First-principles data

Formula & Symmetry & Case & Theory & Remark & Result \\
\hline
CsKWF6 & P-31c & - & r²SCAN+U shifted to the HSE06 gap & - & refractive index at 589 nm (across c) 1.46; refractive index at 589 nm (along c) 1.45 \\
LiBi9Si6O26 & P3 & - & DFT (r2SCAN) & - & net magnetic moment 0.00 μB per atom \\
Ca6HfS8 & Fm-3m & -1.5% uniaxial strain parallel to [111] & OFR2 & - & calculated smallest direct gap 2.352 eV \\
CaAg6Zn6 & Immm & - & DFT (r2SCAN) & - & unscreened plasma energy of free electrons 6.01 eV; least unscreened plasma energy over polarisations 5.81 eV; lowest plasmon 8.02 eV; plasmonic quality −ε1/ε2 at 633 nm 1.6; sunlight absorbed by an opaque piece 20 %; daylight through a 10 nm film 29 % \\
BaGeSb & P-6m2 & - & r²SCAN+rVV10 & - & calculated band gap 0.00 eV \\
Ni2Pd3(001) surface & C2/c & - & DFT (r2SCAN) & - & work function 4.85 eV \\
C13H18N4O2 & P-1 & - & r²SCAN+rVV10 & - & electrons per atom (filled shells, N 2p) 3.2; band centre from the valence band top (filled shells, N 2p) -4.50 eV \\
Rb2TbScTe4 & P2/m & Sc vacancy, at the chemical potential limit most favorable to the defect & r²SCAN+rVV10 with HSE06 band edges & further charges may be stable & formation energy with Fermi level at valence band top (charge +3) 2.46 eV; formation energy with Fermi level at valence band top (charge +2) 2.03 eV; formation energy with Fermi level at valence band top (charge +1) 1.86 eV; formation energy with Fermi level at valence band top (charge -1) 3.16 eV; formation energy with Fermi level at valence band top (charge -2) 3.50 eV; formation energy with Fermi level at valence band top (charge -3) 4.46 eV \\
SrIrPdGaSn & P4/nmm & - & DFT (r2SCAN) & - & states at the Fermi level per eV per atom of its element (Sn 5p) 0.44 \\
LaNi2GaSn & P4/nmm & - & DFT (r2SCAN) & - & states at the Fermi level 0.83 per eV per atom \\
bowieite (dirhodium trisulfide) & - & (001) surface, terminated by a half layer of S over S and Rh, from the bulk band edges & hybrid DFT (HSE06) & - & surface electron affinity 5.19 eV \\
Cu2MoSe4 & I-42m & shear strain of +3.6% between the [100] and [001] directions & rev-vdW-DF2 & - & calculated band gap 0.82 eV \\
Zr6RuSb2 & P-62m & - & DFT (r2SCAN) & - & states at the Fermi level 0.96 per eV per atom \\
KLiCdSe2 & P3m1 & - & r²SCAN+rVV10 shifted to the HSE06 gap & - & calculated onset above band gap 0.06 eV; onset of direct absorption at 10 per μm 3.35 eV; direct absorption at 589 nm 0.35 per μm; efficiency of an ideal solar cell 0.5 μm thick by direct absorption 17.9 % \\
SnGeTe2 & R-3m & electrons & HSE06+SOC & - & highest power factor over relaxation time (with a coefficient of at least 100 microvolt per K, 300 K) 16 ×10¹⁰ W/(m K² s) \\
Hf5Si3 & P63/mcm & Gd substituting for Hf (8-fold site), site fraction 1/20 & DFT (PBEsol) & - & lattice constant a 7.846 Å; lattice constant c 5.470 Å; mean distance from the doped site to its 8 nearest neighbours 2.816 Å; change in volume per atom 1.275 % \\